At the PBE with spin-orbit coupling level, KTl2AuO2 in Pnnm shows a GGA-PBE inversion energy Δ_inv (negative for inverted band order) of 0.46 eV.